compound & symmetry & system & functional & remark & result \\
\hline
monoclinic Ag₄Ge₂HgS₇ & Cc, #9 & - & a learned potential, Reuss's bound at 300 K, on a structure that the potential relaxed and DFT didn't & - & Reuss-averaged bulk modulus B_R at 300 K (ML potential) 51.3 GPa \\
rhombohedral CMg₂N₂O & R-3m, #166 & - & r2SCAN+rVV10 & - & total magnetic moment per atom 0.00 μB per atom \\
triclinic BrINbSe₂ & P-1, #2 & - & r2SCAN+rVV10 & - & CBM effective mass 1.30 m_0 \\
trigonal Al₃Ge₂O₁₄SbSr₃ & P321, #150 & V_Sb defect & r2SCAN with HSE06 band edges & further charges may be stable & number of unpaired spins in charge state -5 0.00 \\
rhombohedral InNaO₂ & R-3m, #166 & conduction electrons & r2SCAN + SOC & - & S at carrier concentration 1e+18 cm⁻³ and T = 900 K -484 μV K⁻¹; S at carrier concentration 1e+19 cm⁻³ and T = 900 K -290 μV K⁻¹; S at carrier concentration 1e+20 cm⁻³ and T = 900 K -119 μV K⁻¹ \\
MgWPt6 & Fm-3m & - & r2SCAN & - & unscreened free-electron (Drude) plasma energy 4.07 eV; solar absorptance at zero transmittance 35 %; VLT (10 nm film) 11 %; mean imaginary part of the interband dielectric function from 800 to 2500 nm 50 \\
monoclinic AsGe₂Hg₂P₃ & C2, #5 & Hᵢ defect & r2SCAN with HSE06 band edges & - & (+/0) level relative to the valence band maximum 0.49 eV; (+/0) level's depth below the conduction band minimum 0.00 eV \\
Sr3GaN3 & P63/m & Mn on Ga's site, in the growth that favours it most & r2SCAN with HSE06 band edges & further charges may be stable; Its formation energy is below zero at every Fermi level, so either the crystal takes up this defect in bulk, or a competing phase that would limit it isn't listed & defect formation energy at the valence band maximum (q = +2) -2.54 eV; defect formation energy at the valence band maximum (q = +1) -1.70 eV \\